At the DFT (PBEsol) level, INaO3 (space group R3m, no. 160) shows a unit cell volume (hexagonal axes, Z = 3) of 255.1 Å³.
At the r2SCAN meta-GGA level, CoRhAs2 (space group P21/m) shows a volume of the conventional unit cell (Z = 2) of 115.0 Å³ and a volume per atom of 14.38 Å³.
At the vdW-DF3-opt1 level, Ge2NiY (space group Amm2, no. 38) shows a unit-cell volume (8 atoms) of 157.6 Å³ and a volume per atom of 19.70 Å³.
At the SCAN level, Si2TaW (space group P-6m2, no. 187) shows a cell volume of 60.53 Å³ and a number of formula units Z of 1.